{"compound": "Fe2 Hf1 Pd9", "space_group": "P-3m1", "method": "DFT (r2SCAN)", "remark": "not the ground state", "total spin moment [μB per formula unit]": 8.84}
{"compound": "Cu1 Se2 Tl1", "space_group": "I-42d", "method": "DFT-PBE", "total spin moment [μB per formula unit]": 0.00}
{"compound": "As2 Ga1 K2 Na1", "space_group": "Ibam", "method": "DFT (r2SCAN)", "total spin moment [μB per formula unit]": 0.00}
{"compound": "Pt2 Se6 Sn1 V1", "space_group": "Pm", "method": "r²SCAN+rVV10", "remark": "the magnetic order is undecided", "total spin moment [μB per formula unit]": 0.00}
{"compound": "S6 Sb1 Sc1 Sn2", "space_group": "P1", "method": "HSE06+D3", "total spin moment [μB per formula unit]": 0.00}
{"compound": "ZnVO(AsO4)", "space_group": "Pnma", "method": "DFT (r2SCAN)", "total spin moment [μB per formula unit]": 0.00}
{"compound": "Cr2 Fe1 Te4", "space_group": "Fd-3m", "method": "rev-vdW-DF2", "remark": "another spin order may be lower", "total spin moment [μB per formula unit]": 2.35}
{"compound": "Br2 F8 Sr1", "space_group": "I-4", "method": "r²SCAN+rVV10", "total spin moment [μB per formula unit]": 0.00}